First-principles data

infinite-layer CaCuO$_2$, couplings: orders-hse06, transition: Néel, kelvin: 300 | UppASD on a fit to orders in HSE06 | frequency of the highest magnons at 300 K: 92.3 THz | width of the highest magnons' line at 300 K: 5.0 THz | Néel temperature that the spin dynamics takes: 931 K